monoclinic MgSi (P21/m, No. 11)
functional: r²SCAN
L*: 75
CIE a*: 4
b* coordinate in CIELAB colour space: -9
C*: 10

Mg5Pd2ZnIn2 (P4/mbm)
functional: r²SCAN
L*: 92
CIE a*: 0.00
b* coordinate in CIELAB colour space: 2
C*: 2

cubic AlCuIrMg (F-43m, No. 216)
functional: r²SCAN
L*: 80
CIE a*: 7
b* coordinate in CIELAB colour space: 15
C*: 17

YSc2Cu4Ge2Si2 (Immm)
functional: r²SCAN
L*: 76
CIE a*: 0.00
b* coordinate in CIELAB colour space: 1
C*: 1

tetragonal SnPt8 (I4/mmm, No. 139)
functional: r²SCAN
L*: 84
CIE a*: 1
b* coordinate in CIELAB colour space: 4
C*: 4

YAgAu2Ga2 (P-3m1)
functional: r²SCAN
L*: 80
CIE a*: 4
b* coordinate in CIELAB colour space: 10
C*: 11

monoclinic PtMg2Ge2 (C2/m, No. 12)
functional: r²SCAN
L*: 76
CIE a*: 1
b* coordinate in CIELAB colour space: -2
C*: 2

orthorhombic Zn5Cu6Si (Cmmm, No. 65)
functional: r²SCAN
L*: 80
CIE a*: 2
b* coordinate in CIELAB colour space: -1
C*: 3

trigonal V2CsTeO8 (P-3, No. 147)
functional: r²SCAN
L*: 33
CIE a*: 6
b* coordinate in CIELAB colour space: -18
C*: 19

cubic Sn6Rh7Hf4 (Im-3m, No. 229)
functional: r²SCAN
L*: 79
CIE a*: -1
b* coordinate in CIELAB colour space: 4
C*: 4

LaIn2Bi2 (Cmcm)
functional: r2SCAN+rVV10
L*: 86
CIE a*: 0.00
b* coordinate in CIELAB colour space: 2
C*: 2

Sc2Bi (P4/nmm)
functional: r²SCAN
L*: 67
CIE a*: 3
b* coordinate in CIELAB colour space: -2
C*: 4

tetragonal Ga6ZrSc (P4/mmm, No. 123)
functional: r²SCAN
L*: 83
CIE a*: -1
b* coordinate in CIELAB colour space: -2
C*: 2

tetragonal RuVTa2 (P4/mmm, No. 123)
functional: r²SCAN
L*: 77
CIE a*: 2
b* coordinate in CIELAB colour space: 0.00
C*: 2

LaRhPO (P4/nmm)
functional: r²SCAN
L*: 67
CIE a*: -6
b* coordinate in CIELAB colour space: 4
C*: 7

Hg2TlBr (Cmcm)
functional: r2SCAN+rVV10
L*: 74
CIE a*: -4
b* coordinate in CIELAB colour space: -7
C*: 8

tetragonal In2AuPtCa (P4/nmm, No. 129)
functional: r²SCAN
L*: 87
CIE a*: -3
b* coordinate in CIELAB colour space: 11
C*: 12

tetragonal RhCoFe4Si2 (P-4m2, No. 115)
functional: r²SCAN
L*: 81
CIE a*: 0.00
b* coordinate in CIELAB colour space: 4
C*: 4

orthorhombic Cu4LaCa2Si4 (Immm, No. 71)
functional: r²SCAN
L*: 72
CIE a*: 5
b* coordinate in CIELAB colour space: -2
C*: 6

PdAsS (Pca21)
functional: r²SCAN
L*: 73
CIE a*: 4
b* coordinate in CIELAB colour space: 3
C*: 5

tetragonal Al4Pt3RuLa2 (P-4m2, No. 115)
functional: r²SCAN
L*: 79
CIE a*: -2
b* coordinate in CIELAB colour space: 3
C*: 3

tetragonal Pt3CaAs (P4/nmm, No. 129)
functional: r²SCAN
L*: 80
CIE a*: 0.00
b* coordinate in CIELAB colour space: 2
C*: 2

hexagonal Ga4Ag6Mg (P-6m2, No. 187)
functional: r²SCAN
L*: 84
CIE a*: 4
b* coordinate in CIELAB colour space: -2
C*: 4

rhombohedral ZnNi4Mn3 (R-3m, No. 166)
functional: r²SCAN
L*: 74
CIE a*: 2
b* coordinate in CIELAB colour space: 7
C*: 7